Computed values

- hexagonal UCo6Ge6 [P6/mmm, hexagonal]: r²SCAN nearest neighbours (Ge–Ge) 2.39 Å, nearest neighbours (Co–Ge) 2.43 Å, nearest neighbours (U–Ge) 2.71 Å